crystal	symmetry	functional	result
LiTl₂TaS₄	Ama2	DFT-PBE	cell volume 861.4 Å³; number of atoms in the cell 32; volume per atom 26.92 Å³
ZrPdB	P3̄m1	DFT-r2SCAN	cell volume (Z = 2) 84.42 Å³; volume per atom 14.07 Å³
Ga₂AlPAs₂	I4̄m2	DFT-r2SCAN	cell volume (12 atoms) 263.1 Å³
Sr4RuO6	R-3c	DFT-r2SCAN	cell volume (hexagonal axes) 976.1 Å³; number of formula units Z 6
α-rubidium azide	I4/mcm	HSEsol	cell volume 291.1 Å³; number of formula units Z 4
Zr₅FeAu₂	I4/mcm	DFT-r2SCAN	cell volume 638.7 Å³; number of atoms in the cell 32; volume per atom 19.96 Å³
silicon monoselenide	F4̄3m	rev-vdW-DF2	cell volume (8 atoms) 228.8 Å³
ZnIn₄P₄S	R3m	DFT-PBEsol	cell volume (hexagonal axes, 30 atoms) 729.4 Å³
La3Au2Sn4	C2/m	SevenNet-0 (machine-learned potential)	cell volume 510.1 Å³; number of atoms in the cell 18
Ga₄NbSe₈	C2/m	DFT-r2SCAN	cell volume (Z = 2) 639.7 Å³; volume per atom 24.61 Å³
Al₃As₂Sb	Immm	DFT-PBEsol	cell volume (Z = 2) 237.5 Å³
ScTaV₂Re₂	Imm2	DFT-PBEsol	cell volume 188.7 Å³; number of formula units Z 2; volume per atom 15.73 Å³
PtGe4	Ccce	DFT-r2SCAN	cell volume 355.8 Å³; number of atoms in the cell 20
MgMn₂MoO₆	P2₁	r²SCAN+U	cell volume (40 atoms) 465.2 Å³
Mg₃Pb₂HgS₆	P3m1	DFT-r2SCAN	cell volume (12 atoms) 323.5 Å³
Rb2CsYF6	Fm-3m	DFT-PBEsol	cell volume 944.6 Å³; number of formula units Z 4
GeSnO2	Imma	DFT-PBE	cell volume 275.2 Å³; number of atoms in the cell 16
LaPd₂Ge₂	I4/mmm	DFT-PBEsol	cell volume 190.2 Å³; number of formula units Z 2; volume per atom 19.02 Å³
Ti₄B₃C	Pm3̄m	DFT-r2SCAN	cell volume (Z = 1) 89.80 Å³; volume per atom 11.22 Å³
Hf₅MoSi₄	P4/m	mBEEF	cell volume 168.4 Å³; number of formula units Z 1
Ag₃Au₇	C2/m	DFT-r2SCAN	cell volume 348.6 Å³; number of atoms in the cell 20; volume per atom 17.43 Å³
PdCo₃	P4/mmm	EAM (force field)	cell volume 48.89 Å³; number of formula units Z 1
AlZrCN	P4/mmm	DFT-r2SCAN	cell volume 44.78 Å³; number of formula units Z 1
SrTaNb₂O₆	Amm2	DFT (LDA)	cell volume (Z = 2) 244.8 Å³